Calculated properties

| Formula | Space group | System | Functional | Result |
|---|---|---|---|---|
| Ta$_{4}$Nb$_{3}$Au | No. 47 | - | DFT-r2SCAN | elastic constant (C11) 273 GPa; elastic constant (C12) 159 GPa; elastic constant (C13) 158 GPa; elastic constant (C22) 268 GPa; elastic constant (C23) 146 GPa; elastic constant (C33) 309 GPa |
| Na$_{2}$Pd$_{6}$P | No. 225 | - | DFT-r2SCAN | field gradient Vzz (Na) 0.00 ×10²¹ V/m²; field gradient Vzz (P) 0.00 ×10²¹ V/m² |
| Ga$_{2}$BAs$_{3}$ | No. 119 | +3% biaxial strain in the (001) plane | DFT-PBEsol | volume 20.1 Å³/atom |
| La$_{3}$GeI$_{3}$ | No. 214 | - | r2SCAN+rVV10 | shear modulus 19.7 GPa; Young's modulus 49.8 GPa; Poisson ratio 0.26; density 5.71 g/cm³; hydrostatic bulk modulus 34.7 GPa; universal anisotropy index 1.8 |